Computed values

HSE06 with spin–orbit coupling gives MoCoB (Pnma, No. 62) a undoped Seebeck coefficient (c, 300 K) of 10 μV/K, a undoped Seebeck coefficient (c, 600 K) of 24 μV/K and a undoped Seebeck coefficient (c, 900 K) of 33 μV/K.